Computed values

With DFT-r2SCAN, we obtain for the 197Au Mössbauer spectrum of BaMg3Au in Pm-3m a ΔE_Q(Au) of 0.00 mm/s.
With DFT-r2SCAN, we obtain for the 197Au Mössbauer spectrum of cubic Ni2Au in Fd-3m a ΔE_Q(Au) of 0.00 mm/s.
Calculations on the 197Au Mössbauer spectrum of Ni2AuIn in Fm-3m with DFT-r2SCAN yield a ΔE_Q(Au) of 0.00 mm/s.
With DFT-r2SCAN, we obtain for the 197Au Mössbauer spectrum of cubic LaMgAuSn in F-43m a ΔE_Q(Au) of 0.00 mm/s.
With DFT-r2SCAN, we obtain for the 197Au Mössbauer spectrum of cubic TmAuSn in F-43m a ΔE_Q(Au) of 0.00 mm/s.